cubic cadmium telluride (100)/cubic lead sulfide (100)
functional: r2SCAN+rVV10
ideal work of separation (W<sub>sep</sub>): 0.43 J m-2
d<sub>min</sub> (film–substrate): 2.64 angstrom
interface dipole: 0.87 eV